Cu2SiS3 in Imm2 by r²SCAN + SOC (remark: The undoped crystal's own electrons and holes change the coefficient by 10 μV/K or more up to 10¹⁹ per cm³ at 600 K and up to 10²⁰ at 900 K, and the second set's often at heavier doping and lower temperature too. Those values, of which some even have their sign reversed, hang on the gap, and on giving electrons and holes the same relaxation time. r2SCAN usually makes a gap too narrow. HSE06 gives these bands a gap of 1.14 eV) => undoped Seebeck coefficient (c, 300 K) 371 μV/K, undoped Seebeck coefficient (c, 600 K) 270 μV/K, undoped Seebeck coefficient (c, 900 K) 226 μV/K
CaTiN₂(010) surface in Pmmn, CaTiN₂-terminated, with CaTiN₂ beneath by DFT-r2SCAN => outer atoms move out from slab middle (Ca) -0.30 Å, outer atoms move out from slab middle (Ti) -0.07 Å
Hf₃ZrCo₈ in R3m by r²SCAN + SOC => spin magnetisation 0.58 T
Y₃C₄(101) surface in P4/mnc, C-terminated, with C beneath by DFT-r2SCAN => work function 3.44 eV
K₂TaSBr₅ in I4mm by PET-OMat-S+D3(BJ) (machine-learned potential) => lowest optical phonon at the zone centre (negative if imaginary) -30.03 cm⁻¹
CaRh₆Ge₃Si in P6̄m2 by DFT-r2SCAN => states at the Fermi level 0.40 per eV per atom
gallium arsenide (110) with a zinc gallate (110) overlayer by r²SCAN+rVV10 => work of separation 1.19 J/m², shortest distance across 1.94 Å, interface dipole 0.139 eV
FrK₅I₆ in C2/m by r²SCAN+rVV10 => energy above hull 23 meV/atom, density 3.56 g/cm³, formation energy with spin-orbit coupling -1.665 eV/atom
IrAl2 in Fm-3m by DFT-PBEsol => volume 16.7 Å³/atom
Rb₄IrO₅ in I4 by DFT-r2SCAN => electrons per atom (filled shells, Rb 4p) 5.9, band centre from the valence band top (filled shells, Rb 4p) -10.81 eV, electrons per atom (filled shells, Ir 5d) 6.2, band centre from the valence band top (filled shells, Ir 5d) -4.95 eV, electrons per atom (filled shells, O 2p) 5.0, band centre from the valence band top (filled shells, O 2p) -2.70 eV
NbRh₃Zn₂ in Cmmm by DFT-r2SCAN => bulk modulus 208 GPa
Ga₂GeSe in I4̄2d by DFT-HSE06 => volume 24.0 Å³/atom